Ge2Si (space group I4_1/amd, #141)
functional: DFT (PBEsol)
lowest optical phonon frequency at Γ (imaginary shown as negative): 86.01 1/cm
directionally averaged linear coefficient of thermal expansion (CTE) at room temperature: 4.837 ppm/°C
average Grüneisen parameter at room temperature: 0.660
Cp(300 K): 66.48 J/(mol K)
S(298.15 K): 83.52 J/(mol K)

α-lanthanum carbide (LaC2)
functional: DFT (PBEsol)
lowest optical phonon frequency at Γ (imaginary shown as negative): 289.0 1/cm
directionally averaged linear coefficient of thermal expansion (CTE) at room temperature: 9.740 ppm/°C
α⊥c(300 K): 13.40 ppm/°C
linear expansion coefficient α∥c at room temperature: 2.415 ppm/°C
average Grüneisen parameter at room temperature: 1.440
Cp(300 K): 60.24 J/(mol K)

LaNi2Si2 (space group I4/mmm, #139)
functional: DFT (PBEsol)
lowest optical phonon frequency at Γ (imaginary shown as negative): 93.39 1/cm
directionally averaged linear coefficient of thermal expansion (CTE) at room temperature: 10.17 ppm/°C
average Grüneisen parameter at room temperature: 1.656
Cp(300 K): 117.95 J/(mol K)
S(298.15 K): 150.65 J/(mol K)

CaAlSiH (space group P3m1, #156)
functional: PET-OMAD-S (machine-learned potential)
lowest optical phonon frequency at Γ (imaginary shown as negative): 183.3 1/cm
directionally averaged linear coefficient of thermal expansion (CTE) at room temperature: 17.68 ppm/°C
α⊥c(300 K): 6.347 ppm/°C
linear expansion coefficient α∥c at room temperature: 40.34 ppm/°C
average Grüneisen parameter at room temperature: 1.407
Cp(300 K): 75.04 J/(mol K)

Al3P2As (space group P3m1, #156)
functional: DFT (PBEsol)
lowest optical phonon frequency at Γ (imaginary shown as negative): 74.97 1/cm
directionally averaged linear coefficient of thermal expansion (CTE) at room temperature: 3.042 ppm/°C
α⊥c(300 K): 2.958 ppm/°C
linear expansion coefficient α∥c at room temperature: 3.211 ppm/°C
average Grüneisen parameter at room temperature: 0.451
Cp(300 K): 127.02 J/(mol K)

Heusler HfCu2Al
functional: DFT (PBEsol)
lowest optical phonon frequency at Γ (imaginary shown as negative): 138.7 1/cm
directionally averaged linear coefficient of thermal expansion (CTE) at room temperature: 10.87 ppm/°C
average Grüneisen parameter at room temperature: 1.757
Cp(300 K): 96.24 J/(mol K)
S(298.15 K): 137.60 J/(mol K)

alpha-germanium(II) telluride (GeTe) (space group R3m, #160)
functional: DFT (PBEsol)
lowest optical phonon frequency at Γ (imaginary shown as negative): 70.13 1/cm
directionally averaged linear coefficient of thermal expansion (CTE) at room temperature: 13.24 ppm/°C
α⊥c(300 K): 16.98 ppm/°C
average Grüneisen parameter at room temperature: 1.107
Cp(300 K): 49.42 J/(mol K)
S(298.15 K): 89.04 J/(mol K)
lab value: linear thermal expansion coefficient 23 10⁻⁶/K (298 K), heat capacity 51.9 J/(mol K) (298.15 K), standard entropy 89.2 J/(mol K) (298 K)

GaAlP2 (space group I-42d)
functional: PET-OMAD-S (machine-learned potential)
lowest optical phonon frequency at Γ (imaginary shown as negative): 105.8 1/cm
directionally averaged linear coefficient of thermal expansion (CTE) at room temperature: 3.273 ppm/°C
average Grüneisen parameter at room temperature: 0.453
Cp(300 K): 85.48 J/(mol K)
S(298.15 K): 98.00 J/(mol K)

perovskite KMgF3 (space group Pm-3m)
functional: PET-OMAD-S (machine-learned potential)
lowest optical phonon frequency at Γ (imaginary shown as negative): 139.4 1/cm
directionally averaged linear coefficient of thermal expansion (CTE) at room temperature: 18.41 ppm/°C
average Grüneisen parameter at room temperature: 1.412
Cp(300 K): 110.75 J/(mol K)
S(298.15 K): 125.95 J/(mol K)
lab value: Grüneisen parameter 1.83 (thermodynamic, from αK_T/ρC_V)

Heusler ScPd2Al (space group Fm-3m)
functional: PET-OMAD-S (machine-learned potential)
lowest optical phonon frequency at Γ (imaginary shown as negative): 95.68 1/cm
directionally averaged linear coefficient of thermal expansion (CTE) at room temperature: 14.18 ppm/°C
average Grüneisen parameter at room temperature: 2.270
Cp(300 K): 96.68 J/(mol K)
S(298.15 K): 141.96 J/(mol K)

half-Heusler ZrCoAs
functional: PET-OMAD-S (machine-learned potential)
lowest optical phonon frequency at Γ (imaginary shown as negative): 211.9 1/cm
directionally averaged linear coefficient of thermal expansion (CTE) at room temperature: 6.673 ppm/°C
average Grüneisen parameter at room temperature: 1.271
Cp(300 K): 69.69 J/(mol K)
S(298.15 K): 85.23 J/(mol K)

NaInSe2 (space group R-3m)
functional: DFT (PBEsol)
lowest optical phonon frequency at Γ (imaginary shown as negative): 93.52 1/cm
directionally averaged linear coefficient of thermal expansion (CTE) at room temperature: 20.08 ppm/°C
α⊥c(300 K): 16.39 ppm/°C
linear expansion coefficient α∥c at room temperature: 27.48 ppm/°C
average Grüneisen parameter at room temperature: 1.468
Cp(300 K): 99.16 J/(mol K)

OsO2 (space group P42/mnm)
functional: PET-OMAD-S (machine-learned potential)
lowest optical phonon frequency at Γ (imaginary shown as negative): 155.2 1/cm
directionally averaged linear coefficient of thermal expansion (CTE) at room temperature: 2.361 ppm/°C
average Grüneisen parameter at room temperature: 0.701
Cp(300 K): 54.24 J/(mol K)
S(298.15 K): 52.68 J/(mol K)
lab value: linear thermal expansion coefficient 2.1 10⁻⁶/K (rutile, in the basal plane, 298 K), heat capacity 57.09 J/(mol K) (tetragonal, 298 K), standard entropy 51.882 J/(mol K) (298 K)

LaNi2P2 (space group I4/mmm, #139)
functional: PET-OMAD-S (machine-learned potential)
lowest optical phonon frequency at Γ (imaginary shown as negative): 78.21 1/cm
directionally averaged linear coefficient of thermal expansion (CTE) at room temperature: 17.78 ppm/°C
average Grüneisen parameter at room temperature: 2.356
Cp(300 K): 119.35 J/(mol K)
S(298.15 K): 155.80 J/(mol K)

BeHfSi (space group P63/mmc)
functional: DFT (PBEsol)
lowest optical phonon frequency at Γ (imaginary shown as negative): 134.1 1/cm
directionally averaged linear coefficient of thermal expansion (CTE) at room temperature: 6.864 ppm/°C
α⊥c(300 K): 6.132 ppm/°C
linear expansion coefficient α∥c at room temperature: 8.328 ppm/°C
average Grüneisen parameter at room temperature: 1.370
Cp(300 K): 58.53 J/(mol K)

CaGaSnH (space group P3m1, #156)
functional: DFT (PBEsol)
lowest optical phonon frequency at Γ (imaginary shown as negative): 133.6 1/cm
directionally averaged linear coefficient of thermal expansion (CTE) at room temperature: 17.09 ppm/°C
α⊥c(300 K): 14.84 ppm/°C
linear expansion coefficient α∥c at room temperature: 21.60 ppm/°C
average Grüneisen parameter at room temperature: 1.307
Cp(300 K): 82.52 J/(mol K)